First-principles data

crystal & space group & case & method & remark & result \\
\hline
B5N4Sb & Imm2 & constrained to the B5N4As lattice & PET-OMat-S (machine-learned potential) & - & lowest optical phonon at the zone centre (negative if imaginary) 161.9 cm⁻¹ \\
Cu2ZnTiS4 & I-42m & - & DFT (r2SCAN) & - & nearest neighbours (Cu–S) 2.29 Å; nearest neighbours (Ti–S) 2.30 Å; nearest neighbours (Zn–S) 2.34 Å \\
La5GaSe8 & I-4 & electron transport & r²SCAN + SOC & - & highest power factor over relaxation time (with a coefficient of at least 100 microvolt per K, 300 K) 3.0 ×10¹⁰ W/(m K² s) \\
Li4UO5 & I4/m & S on O's site, site 8h at 0.09 0.71 0 & hybrid DFT (HSE06) & further charges may be stable & transition level above valence band (+3/+2) 0.15 eV; transition level below conduction band (+3/+2) 3.88 eV; transition level above valence band (+2/0) 0.96 eV; transition level below conduction band (+2/0) 3.08 eV \\
Rb2AgPdF6 & Fm-3m & - & DFT (r2SCAN) & - & Curie temperature 361 K; mean field temperature 440 K; Curie Weiss temperature 440 K; magnon bandwidth 287 meV \\
calcium nitride fluoride & Fd-3m & small hole polaron & DFT (r2SCAN) & - & trapping energy 0.51 eV; level above valence band 1.13 eV; distortion energy 0.62 eV \\
Hf3Fe2Ag & P4/mmm & - & DFT (r2SCAN) & - & states at the Fermi level per eV per atom of its element (Hf 5d) 0.50; states at the Fermi level per eV per atom of its element (Fe 3d) 0.40; states at the Fermi level per eV per atom of its element (Ag 4d) 0.067 \\
Ra2LuPuO6 & Fm-3m & - & r²SCAN+U & - & magnetic moment 0.00 μB/atom \\
Mg4Sn3GeP8 & P1 & - & PET-OMAD-S (machine-learned potential) & - & lowest optical phonon at the zone centre (negative if imaginary) 59.59 cm⁻¹ \\
TaPt14Cu & P4/mmm & - & DFT (r2SCAN) & - & calculated band gap 0.00 eV \\
Zr3CoNiPtAl3 & P-6 & - & DFT (r2SCAN) & - & field gradient Vzz (Zr) 5.03 ×10²¹ V/m²; field gradient's asymmetry (Zr) 0.10; quadrupole coupling size (Zr) 21.4 MHz; highest NQR line (Zr) 6.41 MHz; field gradient Vzz (Co) 8.00 ×10²¹ V/m²; field gradient's asymmetry (Co) 0.00 \\
AlBPN & R3m & - & TASK & - & calculated excess of the least direct gap over the band gap in TASK 1.19 eV \\